Simulation summary

PET-OMAD-S (machine-learned potential) gives NbTaP$_{2}$ [Imm2] a unit cell volume of 124.1 Å³, a number of formula units Z of 2 and a volume per atom of 15.51 Å³.

r2SCAN predicts that MoN$_{2}$ [Fd-3m] has a unit cell volume of 609.4 Å³ and a number of atoms in the cell of 24.

r2SCAN predicts that SnTi$_{2}$SrO$_{6}$ [I4mm] has a unit cell volume (20 atoms) of 255.0 Å³.

PBEsol+D3(BJ) predicts that wurtzite CdTe [P6$_{3}$mc] has a unit cell volume (4 atoms) of 130.2 Å³.

SevenNet-0 (machine-learned potential) predicts that Al$_{5}$In$_{2}$P$_{3}$Sb$_{4}$ [R3m] has a unit cell volume (hexagonal axes) of 1157 Å³ and a number of atoms in the cell of 42.

LDA gives Hg$_{2}$Cd$_{2}$SeTe$_{3}$ [R3m] a unit cell volume (hexagonal axes) of 768.0 Å³ and a number of formula units Z of 3.

PBE+D3(BJ) predicts that Pt2Se3Te [P3m1] has a unit cell volume of 124.5 Å³ and a number of formula units Z of 1.

HSE06 predicts that RuW$_{2}$Ta [Pm] has a unit cell volume (4 atoms) of 62.80 Å³ and a volume per atom of 15.70 Å³.

PET-OMAD-S (machine-learned potential) gives PtAlSi [F-43m] a unit cell volume of 194.7 Å³ and a number of atoms in the cell of 12.

r2SCAN+U gives MnFe2IrO6 [R3] a unit cell volume (hexagonal axes, Z = 3) of 315.9 Å³ and a volume per atom of 10.53 Å³.

r2SCAN gives V$_{2}$AgF$_{11}$ [I4/mcm] a unit cell volume (56 atoms) of 785.7 Å³ and a volume per atom of 14.03 Å³.

B3PW91 gives MgCN$_{2}$ [R-3m] a unit cell volume (hexagonal axes, 12 atoms) of 85.10 Å³.

r2SCAN predicts that Hf$_{2}$Ti$_{3}$C$_{2}$N$_{3}$ [Imm2] has a unit cell volume (Z = 2) of 214.2 Å³.

PBEsol gives La2NiP2 [I4/mmm] a unit cell volume (10 atoms) of 236.7 Å³ and a volume per atom of 23.67 Å³.

r2SCAN+rVV10 gives SnGa$_{4}$Sb$_{2}$Se [I-42m] a unit cell volume of 440.6 Å³ and a number of atoms in the cell of 16.

LDA gives Ni$_{2}$Ir$_{3}$ [C2/m] a unit cell volume of 124.1 Å³, a number of formula units Z of 2 and a volume per atom of 12.41 Å³.

HSE06 gives FeNi$_{6}$Sb [Cmmm] (remark: doubtful) a unit cell volume (16 atoms) of 195.8 Å³.

r2SCAN gives BaO [P6$_{3}$/mmc] a unit cell volume (4 atoms) of 99.48 Å³.

r2SCAN predicts that Bi$_{2}$CaS$_{4}$ [R-3m] has a unit cell volume (hexagonal axes, Z = 6) of 1099 Å³ and a volume per atom of 26.16 Å³.

BLYP predicts that AlY$_{3}$N [Pm-3m] has a unit cell volume (Z = 1) of 113.6 Å³.

WC predicts that MoTiN [Imma] has a unit cell volume of 142.6 Å³, a number of formula units Z of 4 and a volume per atom of 11.89 Å³.

PBEsol predicts that ZrSiO$_{4}$ [P321] has a unit cell volume (Z = 2) of 245.8 Å³ and a volume per atom of 20.49 Å³.

MACE-MPA-0 (machine-learned potential) gives Al$_{3}$Cu$_{3}$Rh$_{2}$ [P-6m2] a unit cell volume (Z = 1) of 117.1 Å³.

PBEsol gives Ru2Ge3 [I4/mmm] a unit cell volume of 143.2 Å³ and a number of formula units Z of 2.